Simulation summary

1. monoclinic I2KNaO6 (space group P21/c): r2SCAN, of the electrons alone, at long wavelengths index of refraction 1.710, Δn 0.128
2. trigonal O12Rb4Re2W (space group P-3): r2SCAN, of the electrons alone, at long wavelengths index of refraction 1.594
3. hexagonal Cl13Na7Zn3 (space group P63): r2SCAN, of the electrons alone, at long wavelengths index of refraction 1.547, Δn 0.020
4. cubic RuTeTi (space group F-43m): r2SCAN, of the electrons alone, at long wavelengths index of refraction 4.146, Δn 0.000